a (001)-oriented monoclinic ordered Y3SiTe0.5Se1.5 surface [C2/m] (outermost layer half a layer of Te, subsurface Y) was studied in r²SCAN+rVV10, where its vertical relaxation of surface tellurium (negative towards the centre of the slab) equals 0.22 angstrom. Within r²SCAN+rVV10, the (010) face of orthorhombic YO(NO3) [Pcca] (outermost layer O, subsurface N) is found to have a vertical relaxation of surface oxygen (negative towards the centre of the slab) of 0.02 angstrom. a (211)-oriented body-centered cubic Ba surface (outermost layer half a layer of Ba, subsurface Ba) was studied in DFT (r2SCAN), where its vertical relaxation of surface barium (negative towards the centre of the slab) equals -0.17 angstrom. Within r²SCAN+U, the (110) surface of CrGeSbO6 [P42nm] (ending in 3 O over Cr2Ge2Sb2O6) is found to have a vertical relaxation of surface oxygen (negative towards the centre of the slab) of 0.02 angstrom. Within DFT (r2SCAN), a (010)-oriented oP10-CrB4 surface (outermost layer B, subsurface B and Cr) is found to have a vertical relaxation of surface boron (negative towards the centre of the slab) of 0.01 angstrom. Within DFT (r2SCAN), the (001) surface of Ba3Cu2Ag4 [C2/m] (ending in Ag over Ba) is found to have a vertical relaxation of surface silver (negative towards the centre of the slab) of -0.17 angstrom. Within DFT (r2SCAN), a (102)-oriented orthorhombic Sc2GeS4 surface [Pnma] (outermost layer Ge, subsurface 2 S) is found to have a vertical relaxation of surface germanium (negative towards the centre of the slab) of -0.61 angstrom. a (010)-oriented orthorhombic La2NiRhZn4 surface [Amm2] (outermost layer La2NiRhZn4, subsurface La2NiRhZn4) was studied in DFT (r2SCAN), where its vertical relaxation of surface rhodium (negative towards the centre of the slab) equals -0.14 angstrom, its vertical relaxation of surface lanthanum (negative towards the centre of the slab) equals -0.04 angstrom and its vertical relaxation of surface nickel (negative towards the centre of the slab) equals -0.21 angstrom. The (121) surface of MoNi4 [I4/m] (ending in MoNi4 over MoNi4) was studied in DFT (r2SCAN), where its vertical relaxation of surface nickel (negative towards the centre of the slab) equals -0.03 angstrom and its vertical relaxation of surface molybdenum (negative towards the centre of the slab) equals -0.09 angstrom. a (100)-oriented cubic Ti3AuH3 surface [Pm-3n] (outermost layer half a layer of TiH, subsurface Ti2AuH2) was studied in DFT (r2SCAN), where its vertical relaxation of surface titanium (negative towards the centre of the slab) equals -0.16 angstrom and its vertical relaxation of surface hydrogen (negative towards the centre of the slab) equals -0.08 angstrom. a (111)-oriented antiperovskite La3InN surface (outermost layer half a layer of N, subsurface La3In) was studied in r²SCAN+rVV10, where its vertical relaxation of surface nitrogen (negative towards the centre of the slab) equals -0.65 angstrom. Within DFT (r2SCAN), a (001)-oriented orthorhombic PbO2 surface [Pnma] (outermost layer half a layer of O, subsurface Pb, half a layer of O, 2 O, Pb, Pb, 2 O and 2 O) is found to have a vertical relaxation of surface oxygen (negative towards the centre of the slab) of -0.13 angstrom. a (102)-oriented eta′-Cu6Sn5 surface (outermost layer Sn, subsurface Cu6Sn3) was studied in DFT (r2SCAN), where its vertical relaxation of surface tin (negative towards the centre of the slab) equals 0.00 angstrom. Within DFT (r2SCAN), the (310) face of usovite (Ba2CaMgAl2F14) (outermost layer half a layer of F, subsurface 3 F, half a layer of F and 2 F) is found to have a vertical relaxation of surface fluorine (negative towards the centre of the slab) of -0.47 angstrom. Within r²SCAN+U, a (010)-oriented monoclinic AlVW2O8 surface [P2/c] (outermost layer 4 O, subsurface AlV) is found to have a vertical relaxation of surface oxygen (negative towards the centre of the slab) of -0.01 angstrom. a (201)-oriented tetragonal BaTe3 surface [P-421m] (outermost layer half a layer of Ba, subsurface 3 Te) was studied in r²SCAN+rVV10, where its vertical relaxation of surface barium (negative towards the centre of the slab) equals -0.31 angstrom. Within DFT (r2SCAN), the (100) surface of B20 RhSi [P213] (ending in RhSi over RhSi) is found to have a vertical relaxation of surface silicon (negative towards the centre of the slab) of -0.14 angstrom and a vertical relaxation of surface rhodium (negative towards the centre of the slab) of -0.13 angstrom. Within r²SCAN+rVV10, a (001)-oriented monoclinic VPS4 surface [C2/m] (outermost layer 2 S, subsurface S) is found to have a vertical relaxation of surface sulfur (negative towards the centre of the slab) of 0.03 angstrom.